With r2SCAN+U+rVV10, we obtain for Rb3MoCl6 [P-31c] an energy above hull of 25 meV/atom and a density of 2.67 g/cm³.

With r2SCAN+rVV10, we obtain for C12H11BrN2O2 [P-1] an energy above hull of 272 meV/atom, a cohesive energy of 4.96 eV/atom and a density of 1.71 g/cm³.

With r2SCAN+rVV10, we obtain for SrAl4Te7 [Pmn21, #31] an energy above hull of 57 meV/atom, a cohesive energy of 3.62 eV/atom, a density of 4.43 g/cm³ and a formation energy with spin-orbit coupling of -0.735 eV/atom.

Calculations on TlSrF3 [R3c] with DFT-r2SCAN yield an energy above hull of 89 meV/atom, a cohesive energy of 4.51 eV/atom, a density of 5.77 g/cm³ and a formation energy with spin-orbit coupling of -3.171 eV/atom.

With r2SCAN+U, we obtain for LiMn4O8 [P212121, #19] an energy above hull of 34 meV/atom and a density of 4.31 g/cm³.

With r2SCAN+rVV10, we obtain for C7H5NSSe [P21/c] an energy above hull of 203 meV/atom, a cohesive energy of 5.04 eV/atom and a density of 1.99 g/cm³.

With DFT-r2SCAN, we obtain for KLi6SbO6 [R-3m, #166] an energy above hull of 0.0 meV/atom, a cohesive energy of 4.16 eV/atom, a density of 3.55 g/cm³ and a formation energy with spin-orbit coupling of -2.017 eV/atom.

With r2SCAN+rVV10, we obtain for Sr4SbSe2Cl [I4/mmm, #139] an energy above hull of 52 meV/atom, a cohesive energy of 4.27 eV/atom, a density of 4.32 g/cm³ and a formation energy with spin-orbit coupling of -2.113 eV/atom.

With r2SCAN+rVV10, we obtain for Ba6Bi2AsN [P21/c, #14] an energy above hull of 80 meV/atom, a cohesive energy of 3.73 eV/atom, a density of 5.67 g/cm³ and a formation energy with spin-orbit coupling of -1.093 eV/atom.

With DFT-r2SCAN, we obtain for PbSc2(SeO3)4 [P1, #1] an energy above hull of 0.0 meV/atom, a cohesive energy of 4.63 eV/atom, a density of 4.57 g/cm³ and a formation energy with spin-orbit coupling of -1.712 eV/atom.

With r2SCAN+rVV10, we obtain for CdUO2(TeO3)2 [C2/m, #12] an energy above hull of 36 meV/atom, a cohesive energy of 4.82 eV/atom, a density of 6.63 g/cm³ and a formation energy with spin-orbit coupling of -1.893 eV/atom.

With DFT-r2SCAN, we obtain for EuGeSbO6 [P312, #149] an energy above hull of 0.0 meV/atom, a cohesive energy of 5.01 eV/atom, a density of 6.50 g/cm³ and a formation energy with spin-orbit coupling of -2.166 eV/atom.

With r2SCAN+rVV10, we obtain for Tl3Dy3HfS8 [R-3m] (remark: 4f levels left out) an energy above hull of 9 meV/atom, a density of 6.42 g/cm³ and a formation energy with spin-orbit coupling of -1.713 eV/atom.

With r2SCAN+rVV10, we obtain for C10H8CdN2O4S [P-421m, #113] an energy above hull of 237 meV/atom, a cohesive energy of 5.01 eV/atom and a density of 2.18 g/cm³.

With r2SCAN+rVV10, we obtain for Fr2LiVS4 [Fddd, #70] an energy above hull of 0.0 meV/atom, a density of 4.19 g/cm³ and a formation energy with spin-orbit coupling of -1.387 eV/atom.

Calculations on Na4Cu(P3O9)2·4H2O [P-1, #2] with DFT-r2SCAN yield an energy above hull of 25 meV/atom, a cohesive energy of 4.59 eV/atom and a density of 2.62 g/cm³.

With r2SCAN+rVV10, we obtain for CaBiInCl6 [P-31c, #163] an energy above hull of 84 meV/atom, a cohesive energy of 3.38 eV/atom, a density of 3.37 g/cm³ and a formation energy with spin-orbit coupling of -1.633 eV/atom.

Calculations on C10H8N2O4 [P21] with r2SCAN+rVV10 yield an energy above hull of 338 meV/atom, a cohesive energy of 5.10 eV/atom and a density of 1.64 g/cm³.

With r2SCAN+rVV10, we obtain for C16H14N2O4Zn [P-1, #2] an energy above hull of 189 meV/atom, a cohesive energy of 5.09 eV/atom and a density of 1.60 g/cm³.

With r2SCAN+rVV10, we obtain for C23H19N3S2 [C2, #5] an energy above hull of 204 meV/atom, a cohesive energy of 5.13 eV/atom and a density of 1.45 g/cm³.

With r2SCAN+rVV10, we obtain for Tl2PdBrCl3 [Amm2, #38] an energy above hull of 12 meV/atom, a cohesive energy of 3.02 eV/atom, a density of 5.47 g/cm³ and a formation energy with spin-orbit coupling of -0.889 eV/atom.

Calculations on BiCuOS [P4/nmm] with DFT-r2SCAN yield an energy above hull of 0.0 meV/atom, a cohesive energy of 3.76 eV/atom, a density of 8.29 g/cm³ and a formation energy with spin-orbit coupling of -0.652 eV/atom.

With r2SCAN+U, we obtain for La3YCu2O8 [P4mm] an energy above hull of 18 meV/atom and a density of 6.51 g/cm³.

With DFT-r2SCAN, we obtain for RbSb2(C2O4)F5 [P212121, #19] an energy above hull of 36 meV/atom, a cohesive energy of 4.62 eV/atom, a density of 3.79 g/cm³ and a formation energy with spin-orbit coupling of -1.979 eV/atom.

With DFT-r2SCAN, we obtain for NaB12CP [Ima2, #46] an energy above hull of 0.0 meV/atom, a cohesive energy of 6.04 eV/atom and a density of 2.69 g/cm³.

With DFT-r2SCAN, we obtain for UPu2S4 [Pbam, #55] an energy above hull of 77 meV/atom, a cohesive energy of 5.43 eV/atom, a density of 8.25 g/cm³ and a formation energy with spin-orbit coupling of -1.982 eV/atom.

Calculations on KHgI [P4/nmm, #129] with r2SCAN+rVV10 yield an energy above hull of 103 meV/atom, a cohesive energy of 2.07 eV/atom, a density of 5.45 g/cm³ and a formation energy with spin-orbit coupling of -0.994 eV/atom.

With DFT-r2SCAN, we obtain for Ge2ON2 [Imm2, #44] an energy above hull of 31 meV/atom, a cohesive energy of 4.66 eV/atom and a density of 4.56 g/cm³.

Calculations on C8H5NiS3Se2 [P21] with r2SCAN+rVV10 yield an energy above hull of 309 meV/atom, a cohesive energy of 4.74 eV/atom and a density of 2.52 g/cm³.

Calculations on Ba4BiPO [I4mm] with r2SCAN+rVV10 yield an energy above hull of 2 meV/atom, a cohesive energy of 4.27 eV/atom, a density of 5.53 g/cm³ and a formation energy with spin-orbit coupling of -1.717 eV/atom.

Calculations on BiCuF5 [C2/c, #15] with DFT-r2SCAN yield an energy above hull of 55 meV/atom, a cohesive energy of 3.73 eV/atom, a density of 5.64 g/cm³ and a formation energy with spin-orbit coupling of -2.137 eV/atom.

With DFT-r2SCAN, we obtain for NaLaBe2H8 [P-3] an energy above hull of 1 meV/atom, a cohesive energy of 2.97 eV/atom and a density of 2.36 g/cm³.